Computed values

## Ta$_{4}$NbV$_{2}$ (space group P2$_{1}$/m, #11)
PBEsol results
volume of the conventional unit cell: 228.4 Å³
number of formula units Z: 2

## NbVO4 (space group I41md)
PBEsol results
cell volume (Z = 4): 258.6 Å³
volume per atom: 10.78 Å³

## CNCl (space group Pmmn, #59)
r2SCAN+rVV10 results
unit-cell volume (Z = 2): 114.4 Å³

## SrAg$_{2}$SnS$_{4}$ (space group I222, #23)
PET-OMAD-S+D3(BJ) (machine-learned potential) results
unit cell volume (Z = 2): 349.3 Å³
volume per atom: 21.83 Å³

## RbAg$_{3}$Se$_{2}$ (space group C2/m, #12)
r2SCAN results
unit-cell volume (Z = 4): 603.6 Å³

## Cu$_{2}$In$_{4}$SbAsTe$_{4}$ (space group C222, #21)
mBEEF results
volume of the unit cell (24 atoms): 737.7 Å³
volume per atom: 30.74 Å³

## Fe$_{9}$Se$_{2}$S$_{6}$ (space group I4/mmm, #139)
PBEsol results
unit-cell volume (Z = 2): 471.1 Å³
volume per atom: 13.86 Å³

## Ti$_{2}$SbP (space group P6$_{3}$/mmc, #194)
r2SCAN results
volume of the conventional unit cell: 144.2 Å³
number of formula units Z: 2